DFT results

Crystal  Space group  Functional  Interband absorption onset energy [eV]  Solar absorptance of an opaque sample [%]  Visible transmittance T_vis at a film thickness of 10 nm [%]  Width of the hyperbolic region [eV]  avg. Im ε_inter for λ from 800 to 2500 nm
trigonal Cd₂PbAs₂  P3̄m1  r2SCAN+rVV10  0.52  43  13  0.00  14
orthorhombic SrMg₅Ge₃  Cmcm  r2SCAN  0.92  49  14  0.00  3.8